{"compound": "monoclinic barium magnesium disilicate", "method": "r²SCAN", "strongest IR peak position [1/cm]": 917, "band strength A of the most intense IR absorption [km/mol]": 1267, "total IR intensity [km/mol]": 7138, "maximum polar-mode LO frequency ω_LO [1/cm]": 1054}
{"compound": "B2 cesium chloride", "method": "r2SCAN+rVV10 and r2SCAN", "strongest IR peak position [1/cm]": 107, "band strength A of the most intense IR absorption [km/mol]": 181, "total IR intensity [km/mol]": 181, "maximum polar-mode LO frequency ω_LO [1/cm]": 166, "experiment": "zone-centre LO phonon 165 cm⁻¹ (CsCl type, infrared reflectivity oscillator fit)"}